Calculated properties

crystal	symmetry	functional	result
tetragonal Ni3Zn	I4/mmm	DFT (r2SCAN)	bulk modulus 192 GPa
RaYbCuS3	Cmcm	DFT (r2SCAN)	formation energy -1.81 eV per atom